- Ba3Bi2Te2S4 (space group R-3m): r²SCAN+rVV10 energy above hull 29 meV/atom, cohesive energy 4.11 eV/atom, density 5.67 g/cm³, formation energy with spin-orbit coupling -1.428 eV/atom
- ScCrO2Cl2 (space group Pmm2): r²SCAN+U+rVV10 energy above hull 53 meV/atom, density 3.24 g/cm³
- Rb3GaF6 (space group P21/c): DFT-r2SCAN energy above hull 7 meV/atom, cohesive energy 4.08 eV/atom, density 4.04 g/cm³
- Li2PdO3 (space group C2/m): DFT-r2SCAN energy above hull 0.0 meV/atom, cohesive energy 4.07 eV/atom, density 5.18 g/cm³
- RbK(BH4)2 (space group R-3m): DFT-r2SCAN energy above hull 1 meV/atom, cohesive energy 3.18 eV/atom, density 1.66 g/cm³
- C-type InP3O9 (space group Cc): DFT-r2SCAN energy above hull 0.0 meV/atom, cohesive energy 5.20 eV/atom, density 3.38 g/cm³; vs experimental value: InP3O9 (monoclinic, Cc): density = 3.44 g/cm³ (calculated from lattice parameters)
- CsZnPuSe3 (space group Cmcm): r²SCAN+rVV10 energy above hull 0.0 meV/atom, cohesive energy 3.90 eV/atom, density 6.11 g/cm³, formation energy with spin-orbit coupling -1.504 eV/atom
- Ca2InAlO5 (space group Cmc21): DFT-r2SCAN energy above hull 56 meV/atom, cohesive energy 5.54 eV/atom, density 4.61 g/cm³
- CaMg2VF8 (space group Cmmm): r²SCAN+U energy above hull 43 meV/atom, density 3.24 g/cm³
- CoGaCr4S8 (space group F-43m): DFT-r2SCAN energy above hull 0.0 meV/atom, cohesive energy 4.19 eV/atom, density 4.00 g/cm³
- GaVO4 (space group C2/m): DFT-r2SCAN energy above hull 24 meV/atom, cohesive energy 5.45 eV/atom, density 4.52 g/cm³
- MgTiF6 (space group Fm-3m): DFT-r2SCAN energy above hull 0.0 meV/atom, cohesive energy 5.22 eV/atom, density 2.72 g/cm³
- C7H8CdN4O5S (space group P21): r²SCAN+rVV10 energy above hull 221 meV/atom, cohesive energy 4.70 eV/atom, density 2.38 g/cm³
- cryolite-type Na3ScF6: DFT-r2SCAN energy above hull 0.0 meV/atom, cohesive energy 4.77 eV/atom, density 2.94 g/cm³; vs experimental value: density = 2.87 g/cm³ (β, X-ray density, X-ray diffraction)
- Bi6NpO12 (space group R-3): DFT-r2SCAN energy above hull 0.0 meV/atom, cohesive energy 4.44 eV/atom, density 9.04 g/cm³, formation energy with spin-orbit coupling -1.563 eV/atom
- RbGdMnSe3 (space group Cmcm): r²SCAN+rVV10 energy above hull 0.0 meV/atom, cohesive energy 4.43 eV/atom, density 5.10 g/cm³